Q: What does r2SCAN give for MgNiRh14 (P4/mmm, no. 123)?
A: The magnetic moment per formula unit is 2.81 μB.

Task: estimate the r2SCAN+U result for spinel CoO4Rh2.
Answer: magnetic moment 0.00 μB per formula unit

Task: estimate the PBE result for CuS3Ta (Pnma, no. 62).
Answer: net moment 0.00 μB/formula unit

Task: estimate the r2SCAN+rVV10 result for BiGe2Ni5 (P6_3/mmc, no. 194).
Answer: total magnetic moment per formula unit 0.00 μB

Q: What does PBE give for Ag2BaSiTe4 (I222, no. 23)?
A: The magnetic moment per formula unit is 0.00 μB.

Q: What does BEEF-vdW give for CoCu3Ni2Rh (P2_1/m, no. 11) (remark: another spin order may be lower)?
A: The M_tot per f.u. is 3.33 Bohr magnetons.

Q: What does HSEsol give for AuCaCoSi2 (I-4m2, no. 119) (remark: another spin order may be lower)?
A: The net magnetic moment is 1.87 μB per formula unit.

Task: estimate the PBEsol result for B3BeTh (P4/mbm, no. 127).
Answer: net magnetic moment 0.00 μB per formula unit